Calculated properties

delafossite AgScO2 [R-3m], holes; HSE06+SOC; Seebeck coefficient S at T = 300 K and doping concentration 1e+18 cm⁻³: 681 μV/K; Seebeck coefficient S at T = 300 K and doping concentration 1e+19 cm⁻³: 483 μV/K; Seebeck coefficient S at T = 300 K and doping concentration 1e+20 cm⁻³: 290 μV/K; Seebeck coefficient S at T = 300 K and doping concentration 1e+21 cm⁻³: 130 μV/K
monoclinic YO(OH), electron carriers; HSE06+SOC; Seebeck coefficient S at T = 300 K and doping concentration 1e+18 cm⁻³: -402 μV/K; Seebeck coefficient S at T = 300 K and doping concentration 1e+19 cm⁻³: -212 μV/K; Seebeck coefficient S at T = 300 K and doping concentration 1e+20 cm⁻³: -69 μV/K; Seebeck coefficient S at T = 300 K and doping concentration 1e+21 cm⁻³: -35 μV/K
AgGeSiP3 [Cm, No. 8], electron carriers; r2SCAN+SOC (remark: The undoped crystal's own electrons and holes change the coefficient by 10 μV/K or more up to 10²⁰ per cm³ at 300 K, up to 10²⁰ at 600 K and up to 10²⁰ at 900 K, and the second set's often at heavier doping and lower temperature too. Those values hang on the overlap, and on giving electrons and holes the same relaxation time. r2SCAN can close a real gap. HSE06 gives these bands a gap of 0.31 eV); Seebeck coefficient S at T = 300 K and doping concentration 1e+18 cm⁻³: -35 μV/K; Seebeck coefficient S at T = 300 K and doping concentration 1e+19 cm⁻³: -47 μV/K; Seebeck coefficient S at T = 300 K and doping concentration 1e+20 cm⁻³: -96 μV/K; Seebeck coefficient S at T = 300 K and doping concentration 1e+21 cm⁻³: -44 μV/K
ordered Mg0.75Hg0.25Se [P-43m, No. 215], hole transport; r2SCAN+SOC; Seebeck coefficient S at T = 300 K and doping concentration 1e+18 cm⁻³: 584 μV/K; Seebeck coefficient S at T = 300 K and doping concentration 1e+19 cm⁻³: 388 μV/K; Seebeck coefficient S at T = 300 K and doping concentration 1e+20 cm⁻³: 201 μV/K; Seebeck coefficient S at T = 300 K and doping concentration 1e+21 cm⁻³: 75 μV/K
Zr2RuPtSb2 [I-42d], electrons; r2SCAN+SOC (remark: The undoped crystal's own electrons and holes change the coefficient by 10 μV/K or more up to 10¹⁸ per cm³ at 900 K, and the second set's often at heavier doping and lower temperature too. Those values hang on the gap, and on giving electrons and holes the same relaxation time. HSE06 gives these bands a gap of 1.59 eV); Seebeck coefficient S at T = 300 K and doping concentration 1e+18 cm⁻³: -572 μV/K; Seebeck coefficient S at T = 300 K and doping concentration 1e+19 cm⁻³: -376 μV/K; Seebeck coefficient S at T = 300 K and doping concentration 1e+20 cm⁻³: -191 μV/K; Seebeck coefficient S at T = 300 K and doping concentration 1e+21 cm⁻³: -74 μV/K
C2H6KN4O4P [Fdd2, No. 43], hole transport; HSE06+SOC (remark: The holes are so heavy that they may hop rather than move in bands, which the calculation assumes); Seebeck coefficient S at T = 300 K and doping concentration 1e+18 cm⁻³: 783 μV/K; Seebeck coefficient S at T = 300 K and doping concentration 1e+19 cm⁻³: 584 μV/K; Seebeck coefficient S at T = 300 K and doping concentration 1e+20 cm⁻³: 386 μV/K; Seebeck coefficient S at T = 300 K and doping concentration 1e+21 cm⁻³: 187 μV/K
Sr3Te4O11 [P-1, No. 2], electron carriers; HSE06+SOC; Seebeck coefficient S at T = 300 K and doping concentration 1e+18 cm⁻³: -610 μV/K; Seebeck coefficient S at T = 300 K and doping concentration 1e+19 cm⁻³: -412 μV/K; Seebeck coefficient S at T = 300 K and doping concentration 1e+20 cm⁻³: -217 μV/K; Seebeck coefficient S at T = 300 K and doping concentration 1e+21 cm⁻³: -42 μV/K
CaHfGe2O7 [C2, No. 5], electron carriers; HSE06+SOC; Seebeck coefficient S at T = 300 K and doping concentration 1e+18 cm⁻³: -391 μV/K; Seebeck coefficient S at T = 300 K and doping concentration 1e+19 cm⁻³: -202 μV/K; Seebeck coefficient S at T = 300 K and doping concentration 1e+20 cm⁻³: -63 μV/K
PtS2 [R-3m, No. 166], electron carriers; r2SCAN+SOC (remark: The undoped crystal's own electrons and holes change the coefficient by 10 μV/K or more up to 10¹⁸ per cm³ at 900 K, and the second set's often at heavier doping and lower temperature too. Those values hang on the gap, and on giving electrons and holes the same relaxation time. r2SCAN usually makes a gap too narrow. HSE06 gives these bands a gap of 1.77 eV); Seebeck coefficient S at T = 300 K and doping concentration 1e+18 cm⁻³: -591 μV/K; Seebeck coefficient S at T = 300 K and doping concentration 1e+19 cm⁻³: -394 μV/K; Seebeck coefficient S at T = 300 K and doping concentration 1e+20 cm⁻³: -208 μV/K; Seebeck coefficient S at T = 300 K and doping concentration 1e+21 cm⁻³: -77 μV/K
Cu2O3 [Fdd2, No. 43], hole transport; r2SCAN+SOC (remark: The undoped crystal's own electrons and holes change the coefficient by 10 μV/K or more up to 10¹⁸ per cm³ at 300 K, up to 10²⁰ at 600 K and up to 10²¹ at 900 K, and the second set's often at heavier doping and lower temperature too. Those values, of which some even have their sign reversed, hang on the gap, and on giving electrons and holes the same relaxation time. r2SCAN usually makes a gap too narrow. HSE06 gives these bands a gap of 1.52 eV; The holes are so heavy that they may hop rather than move in bands, which the calculation assumes); Seebeck coefficient S at T = 300 K and doping concentration 1e+18 cm⁻³: 493 μV/K; Seebeck coefficient S at T = 300 K and doping concentration 1e+19 cm⁻³: 658 μV/K; Seebeck coefficient S at T = 300 K and doping concentration 1e+20 cm⁻³: 465 μV/K; Seebeck coefficient S at T = 300 K and doping concentration 1e+21 cm⁻³: 268 μV/K
TaAs [I41md, No. 109], hole transport; HSE06+SOC; Seebeck coefficient S at T = 300 K and doping concentration 1e+18 cm⁻³: 14 μV/K; Seebeck coefficient S at T = 300 K and doping concentration 1e+19 cm⁻³: 31 μV/K; Seebeck coefficient S at T = 300 K and doping concentration 1e+20 cm⁻³: 68 μV/K; Seebeck coefficient S at T = 300 K and doping concentration 1e+21 cm⁻³: 25 μV/K
Bi2Si2O7 [C2/m, No. 12], hole transport; HSE06+SOC; Seebeck coefficient S at T = 300 K and doping concentration 1e+18 cm⁻³: 559 μV/K; Seebeck coefficient S at T = 300 K and doping concentration 1e+19 cm⁻³: 362 μV/K; Seebeck coefficient S at T = 300 K and doping concentration 1e+20 cm⁻³: 176 μV/K; Seebeck coefficient S at T = 300 K and doping concentration 1e+21 cm⁻³: 47 μV/K
Ba3Ta2O8 [R-3m], electrons; HSE06+SOC; Seebeck coefficient S at T = 300 K and doping concentration 1e+18 cm⁻³: -386 μV/K; Seebeck coefficient S at T = 300 K and doping concentration 1e+19 cm⁻³: -197 μV/K; Seebeck coefficient S at T = 300 K and doping concentration 1e+20 cm⁻³: -61 μV/K
Zn3BeO4 [Pmn21, No. 31], hole transport; r2SCAN+SOC; Seebeck coefficient S at T = 300 K and doping concentration 1e+18 cm⁻³: 586 μV/K; Seebeck coefficient S at T = 300 K and doping concentration 1e+19 cm⁻³: 390 μV/K; Seebeck coefficient S at T = 300 K and doping concentration 1e+20 cm⁻³: 213 μV/K; Seebeck coefficient S at T = 300 K and doping concentration 1e+21 cm⁻³: 101 μV/K
Ag2SiSe3 [Cc], electrons; HSE06+SOC; Seebeck coefficient S at T = 300 K and doping concentration 1e+18 cm⁻³: -298 μV/K; Seebeck coefficient S at T = 300 K and doping concentration 1e+19 cm⁻³: -124 μV/K; Seebeck coefficient S at T = 300 K and doping concentration 1e+20 cm⁻³: -33 μV/K
CsYMo2O8 [P2/c, No. 13], hole transport; r2SCAN+SOC; Seebeck coefficient S at T = 300 K and doping concentration 1e+18 cm⁻³: 726 μV/K; Seebeck coefficient S at T = 300 K and doping concentration 1e+19 cm⁻³: 528 μV/K; Seebeck coefficient S at T = 300 K and doping concentration 1e+20 cm⁻³: 334 μV/K; Seebeck coefficient S at T = 300 K and doping concentration 1e+21 cm⁻³: 156 μV/K
BaB2Se6 [Cmce, No. 64], hole transport; HSE06+SOC; Seebeck coefficient S at T = 300 K and doping concentration 1e+18 cm⁻³: 459 μV/K; Seebeck coefficient S at T = 300 K and doping concentration 1e+19 cm⁻³: 266 μV/K; Seebeck coefficient S at T = 300 K and doping concentration 1e+20 cm⁻³: 111 μV/K; Seebeck coefficient S at T = 300 K and doping concentration 1e+21 cm⁻³: 40 μV/K
Cu2CdSnTe2S2 [Fmm2, No. 42], hole transport; r2SCAN+SOC (remark: The undoped crystal's own electrons and holes change the coefficient by 10 μV/K or more up to 10¹⁹ per cm³ at 300 K, up to 10²⁰ at 600 K and up to 10²⁰ at 900 K, and the second set's often at heavier doping and lower temperature too. Those values, of which some even have their sign reversed, hang on the gap, and on giving electrons and holes the same relaxation time. r2SCAN usually makes a gap too narrow. HSE06 gives these bands a gap of 0.53 eV); Seebeck coefficient S at T = 300 K and doping concentration 1e+18 cm⁻³: -27 μV/K; Seebeck coefficient S at T = 300 K and doping concentration 1e+19 cm⁻³: 206 μV/K; Seebeck coefficient S at T = 300 K and doping concentration 1e+20 cm⁻³: 120 μV/K; Seebeck coefficient S at T = 300 K and doping concentration 1e+21 cm⁻³: 64 μV/K
cubic double perovskite Ba2YTaO6, electron carriers; r2SCAN+SOC; Seebeck coefficient S at T = 300 K and doping concentration 1e+18 cm⁻³: -550 μV/K; Seebeck coefficient S at T = 300 K and doping concentration 1e+19 cm⁻³: -355 μV/K; Seebeck coefficient S at T = 300 K and doping concentration 1e+20 cm⁻³: -182 μV/K; Seebeck coefficient S at T = 300 K and doping concentration 1e+21 cm⁻³: -74 μV/K
LiH2PO2 [C2/m], holes; r2SCAN+SOC (remark: The holes are so heavy that they may hop rather than move in bands, which the calculation assumes); Seebeck coefficient S at T = 300 K and doping concentration 1e+18 cm⁻³: 723 μV/K; Seebeck coefficient S at T = 300 K and doping concentration 1e+19 cm⁻³: 525 μV/K; Seebeck coefficient S at T = 300 K and doping concentration 1e+20 cm⁻³: 328 μV/K; Seebeck coefficient S at T = 300 K and doping concentration 1e+21 cm⁻³: 147 μV/K
Cu2WO4 [P-1, No. 2], electron carriers; HSE06+SOC (remark: The electrons are so heavy that they may hop rather than move in bands, which the calculation assumes); Seebeck coefficient S at T = 300 K and doping concentration 1e+18 cm⁻³: -702 μV/K; Seebeck coefficient S at T = 300 K and doping concentration 1e+19 cm⁻³: -504 μV/K; Seebeck coefficient S at T = 300 K and doping concentration 1e+20 cm⁻³: -307 μV/K; Seebeck coefficient S at T = 300 K and doping concentration 1e+21 cm⁻³: -117 μV/K
Zn2SiO4-III [Pnma], electrons; r2SCAN+SOC; Seebeck coefficient S at T = 300 K and doping concentration 1e+18 cm⁻³: -368 μV/K; Seebeck coefficient S at T = 300 K and doping concentration 1e+19 cm⁻³: -181 μV/K; Seebeck coefficient S at T = 300 K and doping concentration 1e+20 cm⁻³: -53 μV/K
Mg2ScNbO6 [R3], electrons; r2SCAN+SOC; Seebeck coefficient S at T = 300 K and doping concentration 1e+18 cm⁻³: -771 μV/K; Seebeck coefficient S at T = 300 K and doping concentration 1e+19 cm⁻³: -572 μV/K; Seebeck coefficient S at T = 300 K and doping concentration 1e+20 cm⁻³: -375 μV/K; Seebeck coefficient S at T = 300 K and doping concentration 1e+21 cm⁻³: -188 μV/K
colquiriite-type LiSrAlF6, hole transport; r2SCAN+SOC (remark: The holes are so heavy that they may hop rather than move in bands, which the calculation assumes); Seebeck coefficient S at T = 300 K and doping concentration 1e+18 cm⁻³: 868 μV/K; Seebeck coefficient S at T = 300 K and doping concentration 1e+19 cm⁻³: 670 μV/K; Seebeck coefficient S at T = 300 K and doping concentration 1e+20 cm⁻³: 472 μV/K; Seebeck coefficient S at T = 300 K and doping concentration 1e+21 cm⁻³: 277 μV/K
K2SrCr2O8 [R-3m, No. 166], hole transport; r2SCAN+SOC; Seebeck coefficient S at T = 300 K and doping concentration 1e+18 cm⁻³: 670 μV/K; Seebeck coefficient S at T = 300 K and doping concentration 1e+19 cm⁻³: 472 μV/K; Seebeck coefficient S at T = 300 K and doping concentration 1e+20 cm⁻³: 276 μV/K; Seebeck coefficient S at T = 300 K and doping concentration 1e+21 cm⁻³: 108 μV/K
ScNbCo2Bi2 [Pmn21, No. 31], hole transport; HSE06+SOC; Seebeck coefficient S at T = 300 K and doping concentration 1e+18 cm⁻³: 501 μV/K; Seebeck coefficient S at T = 300 K and doping concentration 1e+19 cm⁻³: 306 μV/K; Seebeck coefficient S at T = 300 K and doping concentration 1e+20 cm⁻³: 136 μV/K; Seebeck coefficient S at T = 300 K and doping concentration 1e+21 cm⁻³: 49 μV/K
AgCuZnSnSe4 [I-4], electrons; HSE06+SOC; Seebeck coefficient S at T = 300 K and doping concentration 1e+18 cm⁻³: -207 μV/K; Seebeck coefficient S at T = 300 K and doping concentration 1e+19 cm⁻³: -70 μV/K; Seebeck coefficient S at T = 300 K and doping concentration 1e+20 cm⁻³: -42 μV/K
KScS2 [R-3m, No. 166], hole transport; HSE06+SOC; Seebeck coefficient S at T = 300 K and doping concentration 1e+18 cm⁻³: 509 μV/K; Seebeck coefficient S at T = 300 K and doping concentration 1e+19 cm⁻³: 317 μV/K; Seebeck coefficient S at T = 300 K and doping concentration 1e+20 cm⁻³: 162 μV/K; Seebeck coefficient S at T = 300 K and doping concentration 1e+21 cm⁻³: 43 μV/K
CuCo4GaS8 [F-43m, No. 216], electron carriers; r2SCAN+SOC (remark: The undoped crystal's own electrons and holes change the coefficient by 10 μV/K or more up to 10¹⁸ per cm³ at 600 K and up to 10¹⁹ at 900 K, and the second set's often at heavier doping and lower temperature too. Those values hang on the gap, and on giving electrons and holes the same relaxation time. r2SCAN usually makes a gap too narrow. HSE06 gives these bands a gap of 1.56 eV); Seebeck coefficient S at T = 300 K and doping concentration 1e+18 cm⁻³: -673 μV/K; Seebeck coefficient S at T = 300 K and doping concentration 1e+19 cm⁻³: -476 μV/K; Seebeck coefficient S at T = 300 K and doping concentration 1e+20 cm⁻³: -281 μV/K; Seebeck coefficient S at T = 300 K and doping concentration 1e+21 cm⁻³: -109 μV/K
Bi2MoO6 [Pca21], holes; r2SCAN+SOC; Seebeck coefficient S at T = 300 K and doping concentration 1e+18 cm⁻³: 629 μV/K; Seebeck coefficient S at T = 300 K and doping concentration 1e+19 cm⁻³: 431 μV/K; Seebeck coefficient S at T = 300 K and doping concentration 1e+20 cm⁻³: 238 μV/K; Seebeck coefficient S at T = 300 K and doping concentration 1e+21 cm⁻³: 92 μV/K
layered perovskite Li2SrTa2O7 [I4/mmm, No. 139], electron carriers; r2SCAN+SOC; Seebeck coefficient S at T = 300 K and doping concentration 1e+18 cm⁻³: -485 μV/K; Seebeck coefficient S at T = 300 K and doping concentration 1e+19 cm⁻³: -288 μV/K; Seebeck coefficient S at T = 300 K and doping concentration 1e+20 cm⁻³: -108 μV/K; Seebeck coefficient S at T = 300 K and doping concentration 1e+21 cm⁻³: -21 μV/K
Ba2MgP2 [Ibam, No. 72], hole transport; HSE06+SOC; Seebeck coefficient S at T = 300 K and doping concentration 1e+18 cm⁻³: 420 μV/K; Seebeck coefficient S at T = 300 K and doping concentration 1e+19 cm⁻³: 235 μV/K; Seebeck coefficient S at T = 300 K and doping concentration 1e+20 cm⁻³: 131 μV/K; Seebeck coefficient S at T = 300 K and doping concentration 1e+21 cm⁻³: 56 μV/K